Calculated properties

[DD-RSH-CAM] zincblende silicon carbide, substitutional P on the C site (remark: further charges may be stable): (+1/0) donor level below the conduction band = 0.04 eV [experiment: SiC (4H, P63mc): defect level below the conduction band = 0.12 eV (for P, donor, cubic site)]
[r2SCAN with HSE06 band edges] LiAlSi2O6 [C2/c], substitutional Ni on the Li site (remark: further charges may be stable): (+2/+1) double donor level below the conduction band = 7.24 eV, (+1/0) donor level above the valence band = 4.56 eV, (+1/0) donor level below the conduction band = 2.99 eV, (0/−1) acceptor level above the valence band = 6.13 eV, (0/−1) acceptor level below the conduction band = 1.41 eV
[r2SCAN with HSE06 band edges] Na3SbO3 [I-43m], substitutional Ce on the Na site: (+3/+2) triple donor level below the conduction band = 3.80 eV, (+2/+1) double donor level above the valence band = 2.08 eV, (+2/+1) double donor level below the conduction band = 2.01 eV, (+1/0) donor level above the valence band = 2.35 eV, (+1/0) donor level below the conduction band = 1.74 eV
[r2SCAN+rVV10 with HSE06 band edges] alpha-PbO [P4/nmm], C on O's site (remark: further charges may be stable): (+4/+3) transition level below the conduction band = 1.86 eV, (+3/+2) triple donor level above the valence band = 0.76 eV, (+3/+2) triple donor level below the conduction band = 1.14 eV, (+2/−1) transition level above the valence band = 1.18 eV, (+2/−1) transition level below the conduction band = 0.71 eV